Computed values

Q: What does GGA-PBEsol give for YGe₂NbO₈ (space group #82)?
A: The ΔE_f is -2.42 eV/atom.

Task: estimate the r2SCAN+rVV10 result for Ta2NiTe6 (space group C2/m).
Answer: ΔE_f -0.32 eV/atom

Q: What does r²SCAN give for AgAsF₇ (space group #62)?
A: The ΔE_f is -1.97 eV/atom.

Q: What does r2SCAN+rVV10 give for K₂AtCl (space group #166)?
A: The ΔE_f is -1.86 eV/atom.

Q: What does PBEsol+D3(BJ) give for Au₂Mg₂Ca (space group #139) (remark: doubtful: it includes the strain energy of another functional's geometry)?
A: The ΔE_f is -0.58 eV/atom.

When As4Se4 (monoclinic, P21/c) is measured, the formation enthalpy is -154 kJ/mol (298.15 K).
Q: What does r2SCAN+rVV10 give for AsSe (space group #51)?
A: The ΔE_f is -0.01 eV/atom.

Task: estimate the r2SCAN-L result for CdHgSBr (space group #65).
Answer: ΔE_f -0.34 eV/atom

Q: What does GGA-PBEsol give for Fe4CoSi (space group P4/mmm)?
A: The ΔE_f is -0.21 eV/atom.